DFT results

Calculations on Zr4InGe (#124) with r2SCAN yield a Zr 4d orbital occupancy per atom of 3.1, an occupied Zr 4d band centre relative to E_F of -1.16 eV, an In 5s orbital occupancy per atom of 1.1, an occupied In 5s band centre relative to E_F of -5.99 eV, an In 5p orbital occupancy per atom of 2.5 and an occupied In 5p band centre relative to E_F of -2.16 eV.